Calculated properties

When a substitutional carbon impurity at the nitrogen site (C_N) in Li8N2Se [I4_1md, no. 109] is calculated with r2SCAN with HSE06 band edges, the zero phonon line (hole capture at charge -1) is 2.13 eV, the relaxation energy (hole capture at charge -1) is 0.62 eV, the mean phonon energy (hole capture at charge -1) is 66 meV, the lower bound on the Huang Rhys factor (hole capture at charge -1) is 9.3, the classical barrier to nonradiative capture (hole capture at charge -1) is 0.93 eV and the emission peak if radiative (hole capture at charge -1) is 1.52 eV.
We ran HSE06 hybrid DFT on a substitutional gadolinium impurity at the tantalum site (Gd_Ta) in B-O5Ta2 (remark: further charges may be stable) and found that its zero phonon line (electron capture at charge -1) is 3.52 eV, its relaxation energy (electron capture at charge -1) is 1.61 eV, its mean phonon energy (electron capture at charge -1) is 51 meV, its lower bound on the Huang Rhys factor (electron capture at charge -1) is 31.3, its classical barrier to nonradiative capture (electron capture at charge -1) is 0.57 eV and its emission peak if radiative (electron capture at charge -1) is 1.91 eV.
When a substitutional dysprosium impurity at the barium site (Dy_Ba) in rhombohedral BaO3Ti is calculated with HSE06 hybrid DFT (remark: further charges may be stable), the zero phonon line (hole capture at charge 0) is 3.65 eV, the relaxation energy (hole capture at charge 0) is 0.94 eV, the mean phonon energy (hole capture at charge 0) is 77 meV, the classical barrier to nonradiative capture (hole capture at charge 0) is 1.94 eV, the emission peak if radiative (hole capture at charge 0) is 2.71 eV and the emission width at 300 K (hole capture at charge 0) is 0.67 eV.
When a gallium-on-niobium antisite defect (Ga_Nb) in GaNbO6Sr2 [I4/m, no. 87] is calculated with r2SCAN with HSE06 band edges, the zero phonon line (electron capture at charge -1) is 3.78 eV, the relaxation energy (electron capture at charge -1) is 0.97 eV, the mean phonon energy (electron capture at charge -1) is 52 meV, the lower bound on the Huang Rhys factor (electron capture at charge -1) is 18.6, the classical barrier to nonradiative capture (electron capture at charge -1) is 2.02 eV and the emission peak if radiative (electron capture at charge -1) is 2.80 eV.
We ran r2SCAN with HSE06 band edges on a tantalum interstitial defect (Ta_i) in Si and found that its zero phonon line (hole capture at charge 0) is 0.63 eV, its relaxation energy (hole capture at charge 0) is 0.12 eV, its mean phonon energy (hole capture at charge 0) is 32 meV, its lower bound on the Huang Rhys factor (hole capture at charge 0) is 3.8, its classical barrier to nonradiative capture (hole capture at charge 0) is 0.54 eV and its emission peak if radiative (hole capture at charge 0) is 0.51 eV.
When a selenium-on-aluminum antisite defect (Se_Al) in ordered AgAlSe1.5S0.5 [C2, no. 5] is calculated with r2SCAN with HSE06 band edges, the zero phonon line (hole capture at charge -1) is 1.28 eV, the relaxation energy (hole capture at charge -1) is 0.29 eV, the mean phonon energy (hole capture at charge -1) is 20 meV, the classical barrier to nonradiative capture (hole capture at charge -1) is 0.84 eV, the emission peak if radiative (hole capture at charge -1) is 0.99 eV and the emission width at 300 K (hole capture at charge -1) is 0.30 eV.
When a substitutional sodium impurity at the calcium site (Na_Ca) in Br6CaLiY [P-31c, no. 163] is calculated with r2SCAN+rVV10 with HSE06 band edges (remark: further charges may be stable), the zero phonon line (electron capture at charge 0) is 4.13 eV, the relaxation energy (electron capture at charge 0) is 1.20 eV, the mean phonon energy (electron capture at charge 0) is 20 meV, the lower bound on the Huang Rhys factor (electron capture at charge 0) is 59.1, the classical barrier to nonradiative capture (electron capture at charge 0) is 1.77 eV and the emission peak if radiative (electron capture at charge 0) is 2.92 eV.
When a bismuth-on-yttrium antisite defect (Bi_Y) in BiO7Y3 [P-1, no. 2] (2i site at (0.46, 0.99, 0.25)) is calculated with r2SCAN with HSE06 band edges (remark: further charges may be stable), the zero phonon line (hole capture at charge +1) is 1.66 eV, the relaxation energy (hole capture at charge +1) is 0.90 eV, the mean phonon energy (hole capture at charge +1) is 54 meV, the lower bound on the Huang Rhys factor (hole capture at charge +1) is 16.7, the classical barrier to nonradiative capture (hole capture at charge +1) is 0.16 eV and the emission peak if radiative (hole capture at charge +1) is 0.76 eV.
We ran r2SCAN with HSE06 band edges on a missing oxygen atom (v_O) in cubic BaO3Zr [Pm-3m, no. 221] (remark: further charges may be stable) and found that its zero phonon line (hole capture at charge +1) is 3.37 eV, its mean phonon energy (hole capture at charge +1) is 55 meV and its emission peak if radiative (hole capture at charge +1) is 2.47 eV.
When an oxygen-on-bromine antisite defect (O_Br) in NaBr·2H2O [P2_1/c, no. 14] is calculated with r2SCAN+rVV10 with HSE06 band edges (remark: further charges may be stable), the zero phonon line (electron capture at charge 0) is 3.94 eV, the relaxation energy (electron capture at charge 0) is 2.89 eV, the mean phonon energy (electron capture at charge 0) is 82 meV and the classical barrier to nonradiative capture (electron capture at charge 0) is 0.09 eV.
We ran r2SCAN with HSE06 band edges on a substitutional vanadium impurity at the silicon site in O7P2Si [P6_3/m, no. 176] and found that its zero phonon line (electron capture at charge 0) is 4.20 eV, its relaxation energy (electron capture at charge 0) is 0.97 eV, its mean phonon energy (electron capture at charge 0) is 121 meV, its lower bound on the Huang Rhys factor (electron capture at charge 0) is 8.0, its classical barrier to nonradiative capture (electron capture at charge 0) is 2.70 eV and its emission peak if radiative (electron capture at charge 0) is 3.23 eV.
We ran r2SCAN with HSE06 band edges on La on Zr's site in ZrO2 [Pca21] and found that its zero phonon line (electron capture at charge 0) is 4.62 eV, its relaxation energy (electron capture at charge 0) is 1.23 eV, its mean phonon energy (electron capture at charge 0) is 69 meV, its lower bound on the Huang Rhys factor (electron capture at charge 0) is 17.8, its classical barrier to nonradiative capture (electron capture at charge 0) is 2.35 eV and its emission peak if radiative (electron capture at charge 0) is 3.39 eV.